At the r2SCAN with HSE06 band edges level, an aluminum atom occupying a zinc lattice site in CaO6Si2Zn clinopyroxene (in the growth that favours it most) shows a formation energy (E_F = E_g/2) of -0.34 eV.
According to DFT (r2SCAN), Ca2Ga7In (P-4m2) has a crystallographic density D_x of 5.44 g/cc.
According to r2SCAN+rVV10, kalicinite (KHCO3) has a single-axis rms displacement u_rms (K, 0 K) of 0.061 Å, a single-axis rms displacement u_rms (H, 0 K) of 0.123 Å, a single-axis rms displacement u_rms (C, 0 K) of 0.060 Å and a single-axis rms displacement u_rms (O, 0 K) of 0.072 Å.
At the MACE-MPA-0 (machine-learned potential) level, GeNi2Sr (P6_3/mmc) shows a formation energy from the elements of -0.42 eV/atom.